With r2SCAN, we obtain for MnFe₃B₄ (#6) a shear modulus of 169 GPa, a Young's modulus of 402 GPa, a Poisson ratio of 0.19, a density of 6.69 g/cm³, a hydrostatic bulk modulus of 215 GPa and a universal anisotropy index of 0.13.

Calculations on Sr₂Au₇In (#115) with r2SCAN yield a shear modulus of 11.1 GPa, a Young's modulus of 31.7 GPa, a Poisson ratio of 0.43, a density of 12 g/cm³, a hydrostatic bulk modulus of 72.1 GPa and a universal anisotropy index of 2.1.

When Hf (P63/mmc) is measured, the shear modulus is 55.8 GPa (hcp), the Young's modulus is 138 GPa (hcp, 294 K), the Poisson's ratio is 0.26 (hcp, 298 K), the density is 13.31 g/cm³ (hcp) and the bulk modulus is 110 GPa (hexagonal). With r2SCAN, we obtain for α-Hf a shear modulus of 62.0 GPa, a Young's modulus of 157 GPa, a Poisson ratio of 0.26, a density of 13.3 g/cm³, a hydrostatic bulk modulus of 111 GPa and a universal anisotropy index of 0.02.

With r2SCAN, we obtain for Mg₂SeS (#156) a shear modulus of 19.0 GPa, a Young's modulus of 51.1 GPa, a Poisson ratio of 0.34, a density of 2.71 g/cm³, a hydrostatic bulk modulus of 54.1 GPa and a universal anisotropy index of 0.05.

Calculations on RbK2AuO2 (Pnnm) with r2SCAN yield a shear modulus of 12.8 GPa, a Young's modulus of 32.9 GPa, a Poisson ratio of 0.29, a density of 4.68 g/cm³, a hydrostatic bulk modulus of 25.2 GPa and a universal anisotropy index of 2.2.

With r2SCAN, we obtain for KFeAlH6 (P312) a shear modulus of 25.1 GPa, a Young's modulus of 64.2 GPa, a Poisson ratio of 0.28, a density of 2.28 g/cm³, a hydrostatic bulk modulus of 45.3 GPa and a universal anisotropy index of 2.7.

When RhAsS (pyrite type, Pa-3) is measured, the density is 7.22 g/cm³ (298 K, X-ray density). With r2SCAN, we obtain for RhAsS (#198) a shear modulus of 102 GPa, a Young's modulus of 252 GPa, a Poisson ratio of 0.23, a density of 7.12 g/cm³, a hydrostatic bulk modulus of 155 GPa and a universal anisotropy index of 0.30.

With r²SCAN+rVV10, we obtain for Cs3SrPtBi (Pmn21) a shear modulus of 8.6 GPa and a Young's modulus of 22.3 GPa.

Calculations on Mn₅Ga₂Si (#12) with r2SCAN yield a shear modulus of 77 GPa and a Young's modulus of 193 GPa.

In the lab, LuTaO4 (phase not stated) shows a density of 9.75 g/cm³. With r2SCAN, we obtain for M'-type LuTaO₄ a shear modulus of 70.1 GPa, a Young's modulus of 179 GPa, a Poisson ratio of 0.28, a density of 9.77 g/cm³, a hydrostatic bulk modulus of 115 GPa and a universal anisotropy index of 1.3.

With r2SCAN, we obtain for Zn₂In₂O₅ (#160) a shear modulus of 48 GPa and a Young's modulus of 130 GPa.

Calculations on Ta₄GeC₂As (#187) with r2SCAN yield a shear modulus of 135 GPa, a Young's modulus of 339 GPa, a Poisson ratio of 0.25, a density of 13.1 g/cm³, a hydrostatic bulk modulus of 230 GPa and a universal anisotropy index of 0.49.

Calculations on chervetite (Pb₂V₂O₇) with r²SCAN+U yield a shear modulus of 20 GPa and a Young's modulus of 53 GPa.

With r2SCAN, we obtain for YZrGe (#129) a shear modulus of 48.4 GPa, a Young's modulus of 122 GPa, a Poisson ratio of 0.27, a density of 6.03 g/cm³, a hydrostatic bulk modulus of 86.9 GPa and a universal anisotropy index of 0.30.

Calculations on Cu₅(NH₃)₄(CN)₆ (#14) with r²SCAN+rVV10 yield a shear modulus of 7.6 GPa, a Young's modulus of 21.1 GPa, a Poisson ratio of 0.39, a density of 2.62 g/cm³, a hydrostatic bulk modulus of 22.1 GPa and a universal anisotropy index of 9.2.

With r2SCAN, we obtain for CaIr2AlSi (P4/nmm) a shear modulus of 63.3 GPa, a Young's modulus of 167 GPa, a Poisson ratio of 0.32, a density of 9.26 g/cm³, a hydrostatic bulk modulus of 155 GPa and a universal anisotropy index of 0.19.